Calculated properties

## TaMoRhPt in Pmmm
r2SCAN meta-GGA results
spectral position of the reflectivity minimum: 660 nm
reflectance at the dip: 57 %

## beta-Si3N4(11-20)
r2SCAN meta-GGA results
surface energy γ: 2.16 J/m²
experiment: Si3N4 (phase not stated): mean surface energy = 1.8 J/m² (clean powder surface)

## Mg2Ga2S5, 2D sheet, parallel-stacked bilayer, S on top of S
HSE06+D3 results
theoretical band-gap energy: 2.49 eV

## Y8CuAg2 in C2/m
r2SCAN meta-GGA results
remark: metallic, and in good metals electrons carry most of the heat
Pugh ratio (K/G): 2.33
compressional wave velocity: 3.87 km/s
shear sound velocity: 2.02 km/s
mean sound speed: 2.26 km/s
Debye temperature: 223 K
κ_ph,min: 0.48 W/m-K

## MgPaUO6 in P-31c
r2SCAN meta-GGA results
opposite-spin valence band edge below the VBM: 1.53 eV
CBM offset between the two spin channels: 0.01 eV

## NdCuS2 in P21/c, V_Cu, at the allowed chemical potentials that minimize its formation energy
r²SCAN with HSE06 band edges results
formation energy in the 0 charge state with the Fermi level at the valence band maximum: 0.79 eV
formation energy in the -1 charge state with the Fermi level at the valence band maximum: 0.81 eV

## Ba2AuAs in Fm-3m
HSE06 hybrid DFT results
theoretical band-gap energy: 0.94 eV

## MgZrRuRh in P4mm
r2SCAN meta-GGA results
interband imaginary permittivity ε″ at 3 eV: 16
interband imaginary permittivity ε″ at 5 eV: 12

## ScRh2In in Fm-3m
r2SCAN meta-GGA results
remark: metallic, and in good metals electrons carry most of the heat
Pugh ratio (K/G): 2.05
compressional wave velocity: 5.43 km/s
shear sound velocity: 2.95 km/s
mean sound speed: 3.29 km/s
Debye temperature: 386 K
κ_ph,min: 0.98 W/m-K

## SrAgSF in P4/nmm, Ag on Sr's site, in the growth that favours it most
r²SCAN with HSE06 band edges results
remark: The perfect crystal gains by a distortion that a defect or a carrier set off in another calculation, so it is probably unstable at 0 K, and these numbers are for the undistorted form
formation energy in the 0 charge state with the Fermi level at the valence band maximum: 2.47 eV
formation energy in the -1 charge state with the Fermi level at the valence band maximum: 2.52 eV

## Ni2Bi in Fd-3m
HSE06 hybrid DFT results
lowest ω_opt(Γ) (< 0 if imaginary): 73.97 cm^-1

## Ba2UTiS6 in C2/m
r²SCAN+rVV10 results
centroid of the occupied Ti 3d PDOS (E_F = 0): -3.32 eV
occupation n_3p per S atom: 4.8
centroid of the occupied S 3p PDOS (E_F = 0): -3.23 eV

## Li2NdErSe4 in P2/m
r²SCAN shifted to the HSE06 gap results
long-wavelength index of refraction: 2.49
optical permittivity ε_opt: 6.20
index of refraction at 589 nm: 2.68
Δn (long-wavelength limit): 0.117
Δn at 589 nm: 0.160
photon energy hν at the 1 per micron onset of direct absorption: 3.20 eV

## NaCo2InF8 in Cmmm
r²SCAN+U results
magnetic moment: 0.00 μB per atom

## Nb2V3Sb4 in C2/m, double counting: fixed, bands: pbesol, kelvin: 600
PBEsol+DMFT at 600 K with a fixed double counting, paramagnetic results
charge gap of the paramagnetic DMFT solution: 0.0 eV
DMFT mass renormalization: 1.39
γ_DMFT per f.u.: 17.6 mJ/(mol K²)
maximum persistent local moment μ_loc (one Cartesian component, paramagnetic DMFT): 0.47 μB
max. local √⟨m_z²⟩ (DMFT): 2.04 μB

## SrCaFe4Ge4 in Cmmm
HSEsol results
V/N: 18.1 A^3/atom

## Be3P2 in P42/nmc
r2SCAN meta-GGA results
E_hull: 0.0 meV/atom
E_coh per atom: 3.96 eV per atom
mass density: 2.24 g cm⁻³
experiment: Be3P2 (cubic, Ia-3): density = 2.24 g/cm³ (298 K)

## NaAlP2S6 in Fdd2
r2SCAN meta-GGA results
remark: without LO-TO splitting
maximum zone-center phonon frequency (no LO-TO splitting): 620 cm^-1

## BaEuAg2Cu2Ge4 in C222, uniaxial strain ε = +1% along [001]
r2SCAN meta-GGA results
V/N: 20.5 A^3/atom

## Mg2ZrPt3 in P-3m1
r2SCAN meta-GGA results
occupation n_4d per Zr atom: 3.1
centroid of the occupied Zr 4d PDOS (E_F = 0): -3.46 eV
occupation n_5d per Pt atom: 9.2
centroid of the occupied Pt 5d PDOS (E_F = 0): -3.60 eV

## amorphous Ge–Te (15 at.% Ge and 85 at.% Te)
r²SCAN with HSE06's shift results
remark: a learned potential made the glass
index of refraction at 1550 nm: 4.587

## Na2Ni(C3H2O3N3)4·6H2O in P-1
r²SCAN+rVV10 results
G-modulus: 13 GPa
Young modulus: 36 GPa

## Ba2RhZn6 in P-3m1
r2SCAN meta-GGA results
EFG V_zz (Ba): 1.35 ×10²¹ V/m²
η_Q(Ba): 0.00
modulus of the barium nuclear quadrupole coupling e²Qq/h: 7.69 MHz
highest ν_NQR(Ba): 3.85 MHz
EFG V_zz (Rh): -0.38 ×10²¹ V/m²
η_Q(Rh): 0.00

## ScPd2Al in P4/mmm
r2SCAN meta-GGA results
spectral position of the reflectivity minimum: 390 nm
reflectance at the dip: 33 %

## CaCu3Fe2Sb2O12 in Pn-3, at a temperature of 600 K
r²SCAN+U results
frequency at 50% cumulative lattice thermal conductivity: 75 cm^-1
frequency at 90% cumulative lattice thermal conductivity: 176 cm^-1

## Ca3AlN3 in P4/mmm
PET-MAD-S 1.6 (machine-learned potential) results
Voigt–Reuss–Hill shear modulus: 43.33 GPa
Young's modulus (Voigt–Reuss–Hill average): 109.2 GPa
elastic stiffness c11: 135.4 GPa
elastic stiffness c12: 38.02 GPa
elastic stiffness c13: 48.28 GPa
elastic stiffness c33: 144.7 GPa

## BaF2, F vacancy hopping, fluorite-type, charge state +1
r2SCAN meta-GGA results
migration energy for a single jump over the shortest distance (3.10 Å): 0.37 eV

## TiSnWO7 in P21/c
r²SCAN+rVV10 results
mass density: 6.69 g cm⁻³
ΔE vs. competing phases: 20 meV/atom
E_coh per atom: 6.19 eV per atom

## Hf2Zr2CN3 in Pmm2, in the unit cell of Hf2Ti2CN3
rVV10 results
theoretical band-gap energy: 0.00 eV

## Sc2MnFe3(0001) in R-3m
r2SCAN meta-GGA results
surface energy γ: 1.91 J/m²

## I4/mmm SrO2(001) on Fm-3m K2PtCl6(100)
r²SCAN+rVV10 results
work of interfacial separation: 0.21 J/m²
d_min (film–substrate): 2.93 Å
interface dipole: -0.02 eV

## Sr2CaAl9 in R-3m
r2SCAN meta-GGA results
interband imaginary permittivity ε″ at 0.5 eV: 97
interband imaginary permittivity ε″ at 0.75 eV: 77
interband imaginary permittivity ε″ at 1 eV: 56
interband imaginary permittivity ε″ at 1.25 eV: 41
interband imaginary permittivity ε″ at 1.5 eV: 35
interband imaginary permittivity ε″ at 2 eV: 25